{"formula": "BaPtGe2Si", "sg": "I4mm, tetragonal", "xc": "r²SCAN", "states at the Fermi level [per eV per atom]": 0.33}
{"formula": "Sc2VRu5Si2", "sg": "P4/mbm, tetragonal", "xc": "r²SCAN", "states at the Fermi level [per eV per atom]": 0.45}
{"formula": "Zr2Fe12P7", "sg": "P-6", "xc": "r²SCAN", "states at the Fermi level [per eV per atom]": 0.26}
{"formula": "ScPd2Ga2", "sg": "Pmmn, orthorhombic", "xc": "r²SCAN", "states at the Fermi level [per eV per atom]": 0.51}
{"formula": "La2Cu4Ge3Si", "sg": "P-4m2, tetragonal", "xc": "r²SCAN", "states at the Fermi level [per eV per atom]": 0.35}
{"formula": "Ni15IrZn4", "sg": "P4/mmm", "xc": "r²SCAN", "states at the Fermi level [per eV per atom]": 0.70}
{"formula": "YMn4B4", "sg": "P2/c, monoclinic", "xc": "r²SCAN", "states at the Fermi level [per eV per atom]": 0.33}
{"formula": "Ru2Al3", "sg": "I4/mmm, tetragonal", "xc": "r²SCAN", "states at the Fermi level [per eV per atom]": 0.23}
{"formula": "V6W5Mn", "sg": "Immm, orthorhombic", "xc": "r²SCAN", "states at the Fermi level [per eV per atom]": 0.60}
{"formula": "CaIr4B4", "sg": "P42/n, tetragonal", "xc": "r²SCAN", "states at the Fermi level [per eV per atom]": 0.51}
{"formula": "LaZn2", "sg": "P6/mmm, hexagonal", "xc": "r²SCAN", "states at the Fermi level [per eV per atom]": 0.92}
{"formula": "Cu2Au6Al", "sg": "P42/mnm", "xc": "r²SCAN", "states at the Fermi level [per eV per atom]": 0.29}
{"formula": "La11Fe4Ga9", "sg": "Cmmm", "xc": "r²SCAN", "states at the Fermi level [per eV per atom]": 0.75}
{"formula": "Sr3Ca7Pt4", "sg": "C2/m, monoclinic", "xc": "r²SCAN", "states at the Fermi level [per eV per atom]": 0.59}
{"formula": "Hf2NbRh", "sg": "P4/mmm, tetragonal", "xc": "r²SCAN", "states at the Fermi level [per eV per atom]": 1.01}
{"formula": "ScCuAu2", "sg": "Pmmn, orthorhombic", "xc": "r²SCAN", "states at the Fermi level [per eV per atom]": 0.42}
{"formula": "Rh6Al2B", "sg": "Fm-3m, cubic", "xc": "r²SCAN", "states at the Fermi level [per eV per atom]": 0.62}
{"formula": "ZrPd5Au2", "sg": "Pbam", "xc": "r²SCAN", "states at the Fermi level [per eV per atom]": 0.29}
{"formula": "YPt5", "sg": "P6/mmm, hexagonal", "xc": "r²SCAN", "states at the Fermi level [per eV per atom]": 0.66}
{"formula": "LaYAl4", "sg": "F-43m, cubic", "xc": "r²SCAN", "states at the Fermi level [per eV per atom]": 0.81}
{"formula": "Zr3Ir2Si3", "sg": "Cmcm", "xc": "r²SCAN", "states at the Fermi level [per eV per atom]": 0.59}
{"formula": "Cu2Si", "sg": "Cm, monoclinic", "xc": "r²SCAN", "states at the Fermi level [per eV per atom]": 0.25}
{"formula": "Mo2Pd5Pt5", "sg": "C2/m", "xc": "r²SCAN", "states at the Fermi level [per eV per atom]": 0.80}
{"formula": "Ti8WBi2", "sg": "C2/m, monoclinic", "xc": "r²SCAN", "states at the Fermi level [per eV per atom]": 0.49}